Simulation summary

MACE-MPA-0 (machine-learned potential) run on Mn₆O (space group P3̄1m) finished: unit cell volume (7 atoms) = 121.1 Å³
DFT (PBE) run on Ge2Si5C (space group I-4) finished: volume of the conventional unit cell = 287.2 Å³, number of atoms in the cell = 16, volume per atom = 17.95 Å³
DFT (r2SCAN) run on MgAl3GeN5 (space group P-421m) finished: unit cell volume (Z = 4) = 436.4 Å³
DFT (PBE) run on Pt₃Ge₃BC (space group Amm2) finished: unit cell volume (Z = 2) = 299.8 Å³
PET-OMat-S (machine-learned potential) run on Hg₂Be₃S₂Se₃ (space group R3m) finished: cell volume (hexagonal axes, Z = 3) = 624.7 Å³
PET-OMAD-S (machine-learned potential) run on CuBSSe (space group Cc) finished: cell volume = 241.1 Å³, number of atoms in the cell = 16
DFT (r2SCAN) run on Mn₃CoAl₄ (space group P4/mmm) finished: volume of the unit cell (Z = 1) = 103.0 Å³
PBE+D4 run on Au₂AgIn (space group Pmm2) finished: volume of the conventional unit cell (4 atoms) = 73.27 Å³
DFT (PBEsol) run on CsLi₂Au₃Br₆ (space group C2/m) finished: unit cell volume (Z = 2) = 768.6 Å³
MACE-MPA-0 (machine-learned potential) run on MoPd₅Te (space group P4/mmm) finished: unit cell volume = 120.4 Å³, number of formula units Z = 1
DFT (r2SCAN) run on Li₂MgGa₄Te₈ (space group P1) finished: volume of the unit cell (15 atoms) = 469.5 Å³
optB86b-vdW run on Sc₂Ti₂SiGe (space group Imma) finished: unit-cell volume = 434.4 Å³, number of formula units Z = 4